* BaSn3S4 [#63]: r2SCAN+rVV10 volume per atom 28.0 Å3/atom
* C20H18N4NiO6 [#2]: r2SCAN+rVV10 depth of the opposite-spin VBM below the overall VBM 0.04 eV, onset of opposite-spin states above the bottom of the conduction band 0.11 eV
* MgZnO2 [#12], (001) biaxial strain, ε = +3%: DFT-PBEsol orientationally averaged effective hole mass (harmonic average) 1.019 m₀, E(ε) − E(0) 16.76 meV per atom, mean in-plane stress σ_∥ (positive = tensile) 9.218 GPa
* kermesite (antimony oxysulfide): r2SCAN+rVV10 and r2SCAN Fröhlich coupling constant α for holes 2.25, binding energy of the hole polaron 81 meV, mean polar LO phonon energy 35 meV
* C7H7ClCuNO [#14]: r2SCAN+rVV10 hole effective mass along the a axis 5.2 m₀
* La4CuMn3O12 [#2]: r2SCAN+U fractional change in magnetic moment per fractional change in volume 0.44, inverse volume compressibility 163 GPa
* WVS3Se [Imm2]: PBEsol+DMFT max. long-lived d moment (PM state) 0.502 μB, largest unscreened (instantaneous) d-shell local moment 1.832 μB
* KMgCo2Cl8 [#2]: r2SCAN+U+rVV10 energy above the ground-state hull 101 meV per atom, volumetric mass density 2.67 g cm⁻³